When AlZnMgCa [F4̄3m] (at 6 gigapascals) is calculated with DFT (LDA), the lowest zone-centre optic mode frequency (negative when imaginary) is 141.6 cm-1.
We ran hybrid DFT (HSE06) on ε-TaN [P6̄2m] (at 2 gigapascals) and found that its lowest zone-centre optic mode frequency (negative when imaginary) is 154.8 cm-1.